Computed values

## TlMgSbBr6 in #162
DFT (PBEsol) results
remark: doubtful: it relaxed to a cell whose proportions differ from the given one's by over 8%
volume of the unit cell (18 atoms): 622.2 Å³

## NbHSe2 in #194
DFT (PBE) results
volume of the unit cell: 157.4 Å³
number of atoms in the cell: 8

## Tl2TiF6 in Fm-3m
r2SCAN+rVV10 results
volume of the unit cell: 603.7 Å³
number of formula units Z: 4
volume per atom: 16.77 Å³

## Si3C in #11
r2SCAN meta-GGA results
volume of the unit cell: 123.6 Å³
number of formula units Z: 2

## MgCdZnO3 in P3m1
SevenNet-l3i5 (machine-learned potential) results
volume of the unit cell (6 atoms): 66.51 Å³

## ZrMoSi in Pnma
DFT (PBEsol) results
volume of the unit cell: 198.3 Å³
number of formula units Z: 4

## zinc-blende AlP in F-43m
DFT (PBE) results
volume of the unit cell: 167.0 Å³
number of formula units Z: 4

## TiS2 (titanium disulphide) in #8
r2SCAN+D3(BJ) results
volume of the unit cell (6 atoms): 114.9 Å³

## ScHO in R-3m
r2SCAN meta-GGA results
volume of the unit cell (hexagonal axes): 181.6 Å³
number of formula units Z: 6
volume per atom: 10.09 Å³

## PdGe (palladium monogermanide) in #194
DFT-LDA results
volume of the unit cell (4 atoms): 64.63 Å³
volume per atom: 16.16 Å³

## Na2Te (disodium telluride) in #139
DFT-LDA results
volume of the unit cell: 180.1 Å³
number of formula units Z: 2

## Co2O(PO4) in #141
DFT (PBE) results
volume of the unit cell (Z = 4): 350.4 Å³

## SnSiO4 in #109
DFT-LDA results
volume of the unit cell: 234.6 Å³
number of formula units Z: 4

## Mg3Hg4Si3S13 in #218
r2SCAN+rVV10 results
volume of the unit cell (Z = 2): 1190 Å³

## W3MoSi8 in #12
DFT (PBEsol) results
volume of the unit cell: 320.6 Å³
number of formula units Z: 2
volume per atom: 13.36 Å³

## Cu3Rh in #71
AM05 results
volume of the unit cell: 95.31 Å³
number of formula units Z: 2